{"compound": "Mg3Sc2Co2", "space_group": "C2/m", "system": "-1.6% uniaxial strain along [001]", "method": "r²SCAN", "cell volume per atom [Å^3/atom]": 18.3}
{"compound": "Sc5HfN5", "space_group": "C2/m", "method": "r²SCAN", "cell volume per atom [Å^3/atom]": 12.5}
{"compound": "Ta3Cd2", "space_group": "I4/mmm", "method": "MACE-MPA-0 (machine-learned potential)", "remark": "doubtful: it relaxed to a cell whose proportions differ from the given one's by over 8%", "cell volume per atom [Å^3/atom]": 19.3}
{"compound": "Sr3Cu2O6", "space_group": "Cmmm", "method": "HSE06+D3", "cell volume per atom [Å^3/atom]": 13.9}
{"compound": "Sr2ZnP2", "space_group": "I4/mmm", "method": "r²SCAN", "cell volume per atom [Å^3/atom]": 29.6}
{"compound": "MoAgNi2", "space_group": "I-4m2", "method": "HSE", "cell volume per atom [Å^3/atom]": 13.1}
{"compound": "RbSbO2", "space_group": "C2/c", "method": "r²SCAN", "cell volume per atom [Å^3/atom]": 21.0}
{"compound": "MgSn3Se4", "space_group": "Cmmm", "method": "PET-OMat-S (machine-learned potential)", "cell volume per atom [Å^3/atom]": 26.3}
{"compound": "Zr2PdAu3Al2", "space_group": "P3m1", "method": "SOGGA", "cell volume per atom [Å^3/atom]": 17.6}
{"compound": "Co2PtSiGe", "space_group": "Amm2", "method": "GGA-PBEsol", "cell volume per atom [Å^3/atom]": 13.8}
{"compound": "Ru-1212 (Ru-1212)", "space_group": "P4/mmm", "method": "r2SCAN+U", "cell volume per atom [Å^3/atom]": 12.2}
{"compound": "ScFeGa", "space_group": "Imma", "method": "r²SCAN", "cell volume per atom [Å^3/atom]": 15.8}